1. NbVCN (P-6m2): optB88-vdW unit cell volume 83.08 Å³, number of formula units Z 2
2. Lu2AlSi2 (Immm): r2SCAN unit cell volume (10 atoms) 188.7 Å³